r²SCAN+rVV10 run on MgAl2Se4 [R-3m] finished: density ρ = 3.90 g/cm3, energy relative to the most stable decomposition products = 23 meV atom⁻¹, cohesive energy E_c = 4.00 eV/atom